{"compound": "YLuV2O8", "space_group": "I-4", "method": "AM05", "conventional cell volume (24 atoms) [Å³]": 276.8}
{"compound": "RuNi6Cu", "space_group": "P4/mmm", "method": "MACE-MPA-0 (machine-learned potential)", "unit cell volume [Å³]": 91.85, "number of atoms in the cell": 8, "volume per atom [Å³]": 11.48}
{"compound": "CsIO4", "space_group": "I41/a", "method": "r2SCAN", "unit cell volume [Å³]": 520.6, "number of formula units Z": 4}
{"compound": "6H-barium ruthenate", "space_group": "No. 194", "method": "SevenNet-l3i5 (machine-learned potential)", "volume of the unit cell (Z = 6) [Å³]": 414.7}
{"compound": "Sb2Al3PAs4", "space_group": "Imm2", "method": "r2SCAN", "unit cell volume (20 atoms) [Å³]": 525.3}
{"compound": "hafnium silicate (HfSiO4)", "space_group": "No. 5", "method": "MACE-MPA-0 (machine-learned potential)", "cell volume [Å³]": 465.9, "number of formula units Z": 4, "volume per atom [Å³]": 19.41}
{"compound": "KLiMn5Cu2As5", "space_group": "No. 129", "method": "r2SCAN", "unit-cell volume (28 atoms) [Å³]": 540.1}
{"compound": "Ti3Sb", "space_group": "No. 225", "method": "PBE", "unit cell volume (16 atoms) [Å³]": 281.4, "volume per atom [Å³]": 17.59}
{"compound": "Hf2ZrMoSe8", "space_group": "No. 12", "method": "rev-vdW-DF2", "unit cell volume [Å³]": 580.3, "number of formula units Z": 2, "volume per atom [Å³]": 24.18}
{"compound": "Ge5Si", "space_group": "No. 164", "method": "Tersoff (force field)", "unit-cell volume (12 atoms) [Å³]": 266.0, "volume per atom [Å³]": 22.16}
{"compound": "Ru2CoAl2", "space_group": "I4/mmm", "method": "r2SCAN", "volume of the conventional unit cell [Å³]": 133.1, "number of atoms in the cell": 10}
{"compound": "CaZnGa", "space_group": "No. 194", "method": "r2SCAN", "volume of the unit cell (6 atoms) [Å³]": 127.1, "volume per atom [Å³]": 21.18}
{"compound": "Pd3TeSe3", "space_group": "No. 8", "method": "HISS", "unit cell volume [Å³]": 286.0, "number of formula units Z": 2}
{"compound": "yttrium antimonide (YSb)", "space_group": "No. 63", "method": "PBEsol", "conventional cell volume (Z = 4) [Å³]": 217.8}
{"compound": "CSi5", "space_group": "No. 156", "method": "r2SCAN", "conventional cell volume (Z = 2) [Å³]": 199.8}
{"compound": "Sc2SeTe2", "space_group": "No. 166", "method": "rVV10", "unit cell volume (hexagonal axes, Z = 3) [Å³]": 420.6}
{"compound": "Zr3PtPdNiGa3", "space_group": "No. 189", "method": "r2SCAN", "cell volume [Å³]": 303.8, "number of formula units Z": 2, "volume per atom [Å³]": 16.88}
{"compound": "V8Ir", "space_group": "No. 139", "method": "PET-OMAD-S (machine-learned potential)", "cell volume [Å³]": 233.8, "number of atoms in the cell": 18}
{"compound": "CrPtPd6", "space_group": "P4/mmm", "method": "HSE03", "cell volume [Å³]": 119.7, "number of formula units Z": 1}
{"compound": "CaCu4In2Sn", "space_group": "No. 166", "method": "HSE03", "unit cell volume (hexagonal axes) [Å³]": 479.3, "number of atoms in the cell": 24}
{"compound": "K2AlInTe4", "space_group": "No. 121", "method": "PET-OMAD-S (machine-learned potential)", "unit cell volume [Å³]": 515.2, "number of formula units Z": 2}
{"compound": "ordered Zr0.75Hf0.25O2", "space_group": "No. 15", "method": "SevenNet-l3i5 (machine-learned potential)", "conventional cell volume (48 atoms) [Å³]": 558.3}
{"compound": "NaMnAs", "space_group": "No. 129", "method": "r2SCAN+rVV10", "cell volume V (Z = 2) [Å³]": 121.0, "volume per atom [Å³]": 20.16}
{"compound": "BaCuB2O5", "space_group": "No. 5", "method": "HSEsol", "unit cell volume (Z = 2) [Å³]": 230.9}
{"compound": "K2AgIrCl6", "space_group": "No. 164", "method": "PBEsol", "conventional cell volume [Å³]": 269.7, "number of atoms in the cell": 10, "volume per atom [Å³]": 26.97}
{"compound": "Zr3TaCN3", "space_group": "Amm2", "method": "r2SCAN+SOC", "unit cell volume [Å³]": 190.2, "number of formula units Z": 2, "volume per atom [Å³]": 11.89}
{"compound": "TiCrGeC", "space_group": "No. 186", "method": "r2SCAN", "conventional cell volume [Å³]": 101.1, "number of atoms in the cell": 8}
{"compound": "TiFeCo4Ge2", "space_group": "R-3m", "method": "r2SCAN", "volume of the conventional unit cell (hexagonal axes, Z = 3) [Å³]": 285.8}
{"compound": "SbNOF6", "space_group": "No. 146", "method": "r2SCAN", "unit cell volume (hexagonal axes) [Å³]": 377.7, "number of atoms in the cell": 27}
{"compound": "rubidium dibromoiodide (RbIBr2)", "space_group": "No. 194", "method": "r2SCAN", "conventional cell volume (8 atoms) [Å³]": 438.1}
{"compound": "HfTi2Si2", "space_group": "No. 127", "method": "r2SCAN+SOC", "unit cell volume (10 atoms) [Å³]": 159.9}
{"compound": "AlSb", "space_group": "F-43m", "method": "PBEsol", "cell volume [Å³]": 234.7, "number of formula units Z": 4, "volume per atom [Å³]": 29.34}